Simulation summary

| Formula | Symmetry | Functional | Remark | Result |
|---|---|---|---|---|
| TiTa<sub>2</sub>NbSi<sub>8</sub> | Pmm2 | DFT (r2SCAN) | - | unit cell volume 176.9 Å³; number of formula units Z 1 |
| Ti3Ag5 | Amm2 | DFT (r2SCAN) | - | unit-cell volume (16 atoms) 274.2 Å³ |
| Cd3HgS2Te2 | P3m1 | MACE-MPA-0 (machine-learned potential) | - | unit cell volume (8 atoms) 252.6 Å³ |
| Sc4GeS2 | Cmcm | DFT (r2SCAN) | - | cell volume V (Z = 4) 543.8 Å³ |
| Ca<sub>3</sub>Sn<sub>2</sub>O<sub>7</sub> | Cmc2<sub>1</sub> | DFT (r2SCAN) | - | cell volume V (48 atoms) 625.4 Å³ |
| BaSrBiZnO6 | F-43m | DFT (r2SCAN) | - | conventional cell volume (40 atoms) 552.8 Å³ |
| Zr<sub>2</sub>Si | P-62m | optB86b-vdW | - | cell volume V 176.3 Å³; number of atoms in the cell 9 |
| K<sub>2</sub>Na<sub>2</sub>ZrS<sub>3</sub>Se | Cm | DFT-LDA | doubtful: the cells may differ in a second way, such as a distortion that only some of them made, so their differences needn't come from the stated change | cell volume V (18 atoms) 585.5 Å³; volume per atom 32.53 Å³ |
| Mn<sub>3</sub>Sn<sub>2</sub> | R-3m | MACE-MPA-0 (machine-learned potential) | not the ground state | cell volume (hexagonal axes) 519.2 Å³; number of atoms in the cell 30 |
| W<sub>3</sub>Ir<sub>2</sub>Ni | P4/mmm | HSE03 | - | volume of the conventional unit cell 85.35 Å³; number of formula units Z 1 |
| In2GaAl2As5 | Imm2 | DFT (r2SCAN) | - | volume of the unit cell (20 atoms) 499.0 Å³ |
| Sn<sub>2</sub>O | P-1 | r2SCAN+rVV10 | - | unit-cell volume (72 atoms) 1708 Å³ |
| Ba<sub>3</sub>PbS<sub>4</sub> | Pm-3m | hybrid DFT (HSE06) | - | volume of the conventional unit cell (8 atoms) 249.9 Å³ |
| monoclinic LaTaO<sub>4</sub> | - | hybrid DFT (HSE06) | - | cell volume 327.1 Å³; number of atoms in the cell 24 |
| GeBi<sub>2</sub>Sb<sub>2</sub>Se<sub>7</sub> | P3m1 | rev-vdW-DF2 | - | volume of the unit cell (12 atoms) 324.5 Å³ |
| NaPoSe<sub>2</sub> | I4<sub>1</sub>/amd | PET-MAD-S 1.6 (machine-learned potential) | - | volume of the unit cell (Z = 4) 432.8 Å³; volume per atom 27.05 Å³ |